Calculated properties

According to r2SCAN+U+rVV10, NiRe2O8 in C2/m has a vibrational entropy at 50 K of 32 J/(mol K), a vibrational entropy at 100 K of 85 J/(mol K), a vibrational entropy at 200 K of 179 J/(mol K), a vibrational entropy at 298 K of 252 J/(mol K), a vibrational entropy at 600 K of 409 J/(mol K) and a vibrational entropy at 1000 K of 539 J/(mol K).
According to r²SCAN, Cd₂Na₄Si₃O₁₀ in C2/c has a vibrational entropy at 50 K of 30 J/(mol K), a vibrational entropy at 100 K of 106 J/(mol K), a vibrational entropy at 200 K of 258 J/(mol K), a vibrational entropy at 298 K of 384 J/(mol K), a vibrational entropy at 600 K of 657 J/(mol K) and a vibrational entropy at 1000 K of 884 J/(mol K).
At the r2SCAN+rVV10 level, ordered TaTe₀.₅S₁.₅ in Imm2 shows a hull distance of 66 meV/atom, a cohesive energy per atom of 5.73 eV per atom, a N(E_F) of 0.62 per eV per atom, an unrenormalised electronic heat capacity coefficient of 4.38 mJ/(mol K²), a ρ_calc of 7.49 g/cc and a heat of formation with spin-orbit effects included of -0.995 eV per atom.
According to r²SCAN, Sc2Mo2C3 in C2/m has a hull distance of 48 meV/atom, a cohesive energy per atom of 6.50 eV per atom, a N(E_F) of 0.26 per eV per atom, an unrenormalised electronic heat capacity coefficient of 4.27 mJ/(mol K²) and a ρ_calc of 5.77 g/cc.
According to PBEsol+DMFT, YCo2Ag in P4/mmm (on the lattice of ScCo2Ag) has a coefficient of the T-linear term in the electronic heat capacity of 40.04 mJ/(mol K²).
At the r²SCAN level, Co₉Ta₂Zr in R-3m shows a hull distance of 57 meV/atom, a cohesive energy per atom of 5.44 eV per atom, a N(E_F) of 1.16 per eV per atom, an unrenormalised electronic heat capacity coefficient of 32.6 mJ/(mol K²), a ρ_calc of 10.67 g/cc and a heat of formation with spin-orbit effects included of -0.093 eV per atom.
According to PBEsol+DMFT, Pd₂Co₅ in C2/m has a coefficient of the T-linear term in the electronic heat capacity of 191.10 mJ/(mol K²).
At the PBEsol+DMFT level, MoMg₃N₃ in Cmcm shows a coefficient of the T-linear term in the electronic heat capacity of 2.681 mJ/(mol K²).
At the r2SCAN+rVV10 level, TiU₂Rb₃Te₆ in C2/m shows a hull distance of 23 meV/atom, a cohesive energy per atom of 4.03 eV per atom, a N(E_F) of 0.11 per eV per atom, an unrenormalised electronic heat capacity coefficient of 3.1 mJ/(mol K²), a ρ_calc of 5.88 g/cc and a heat of formation with spin-orbit effects included of -1.139 eV per atom.
According to r2SCAN, quasi-harmonic to first order, at constant pressure, with the electrons' part, if any, V₂OF₅ in P1 has a r2SCAN-calculated heat capacity Cp at 300 K of 160.8 J/(mol K).
According to r2SCAN+rVV10, RbSm2CuSe4 in Cmcm has a vibrational entropy at 50 K of 48.8 J/(mol K), a vibrational entropy at 100 K of 133.6 J/(mol K), a vibrational entropy at 200 K of 253.6 J/(mol K), a vibrational entropy at 298 K of 329.6 J/(mol K), a vibrational entropy at 600 K of 466.4 J/(mol K) and a vibrational entropy at 1000 K of 568.0 J/(mol K).
According to r2SCAN+rVV10, Tl3Mn2HfSe6 in C2/m has a hull distance of 16 meV/atom, a cohesive energy per atom of 3.95 eV per atom, a N(E_F) of 0.32 per eV per atom, an unrenormalised electronic heat capacity coefficient of 9.1 mJ/(mol K²), a ρ_calc of 7.73 g/cc and a heat of formation with spin-orbit effects included of -0.845 eV per atom.
At the r²SCAN level, Pt₃Rh₄V in I4/mmm shows a hull distance of 17 meV/atom, a cohesive energy per atom of 5.73 eV per atom, a N(E_F) of 0.68 per eV per atom, an unrenormalised electronic heat capacity coefficient of 12.80 mJ/(mol K²), a ρ_calc of 15.37 g/cc and a heat of formation with spin-orbit effects included of -0.296 eV per atom.
According to r²SCAN, AlGaZnSe₄ in I-4 has a vibrational entropy at 50 K of 29.4 J/(mol K), a vibrational entropy at 100 K of 84.7 J/(mol K), a vibrational entropy at 200 K of 175.0 J/(mol K), a vibrational entropy at 298 K of 237.3 J/(mol K), a vibrational entropy at 600 K of 354.2 J/(mol K) and a vibrational entropy at 1000 K of 442.4 J/(mol K).
According to r²SCAN, InAgTi in Cmcm has a hull distance of 19 meV/atom, a cohesive energy per atom of 3.47 eV per atom, a N(E_F) of 0.42 per eV per atom, an unrenormalised electronic heat capacity coefficient of 2.94 mJ/(mol K²) and a ρ_calc of 8.00 g/cc.
According to r²SCAN, Pd₃Bi with 12/24 substitution of Pd atoms by Au and 4/8 substitution of Bi atoms by Sb (remark: it fails the test of stability) has a volume change vs. the unreacted elements of -10.3 %, a formation energy (E_form) of -0.173 eV/atom and an energy with respect to the most stable combination of other phases of 0.074 eV/atom.